{"compound": "Mn3Ru", "space_group": "Cmcm", "method": "r²SCAN", "unit cell volume [Å³]": 222.1, "number of formula units Z": 4}
{"compound": "AlGaAs₂", "space_group": "Pmn2₁", "method": "LDA", "cell volume [Å³]": 178.1, "number of formula units Z": 2}
{"compound": "Mg₃Hf₃Cu₃Zn₂In", "space_group": "Imm2", "method": "HSE", "unit cell volume [Å³]": 418.5, "number of formula units Z": 2}
{"compound": "L10 PtZn", "method": "MACE-MPA-0 (machine-learned potential)", "unit cell volume (Z = 1) [Å³]": 29.16, "volume per atom [Å³]": 14.58}